Simulation summary

* yttrium silver oxide YAgO2 (R-3m, rhombohedral): PBEsol, on the structure from HSE06 PBEsol high-frequency dielectric constant 5.09
* LuAlO3 (Pnma): PBEsol, on the structure from r2SCAN PBEsol high-frequency dielectric constant 4.14